| Compound | Case | Method | Surface ionization energy [eV] |
|---|---|---|---|
| (101)-oriented monoclinic sodium carbonate surface | top layer NaCO2, then O, from the bulk band edges | DFT-HSE06 | 5.9 |